| crystal | space group | theory | result |
|---|---|---|---|
| NbS2 | R3m | r²SCAN+rVV10 | monolayer thickness excluding van der Waals radii 3.12 Å; strain ε of the layer when freed from the bulk 0.0 %; interlayer d-spacing of the bulk 6.13 Å; shortest distance between atoms in adjacent layers 3.56 Å |
| Ce2OSBr2 | Pmc21 | r²SCAN+rVV10 | monolayer thickness excluding van der Waals radii 8.64 Å; interlayer d-spacing of the bulk 10.58 Å; shortest distance between atoms in adjacent layers 3.84 Å |